Crystal  Symmetry  Theory  Formation energy [eV/atom]
orthorhombic VTa3N6  Cmm2  r2SCAN  -1.12
tetragonal CuPdH  P4/mmm  r2SCAN  -0.06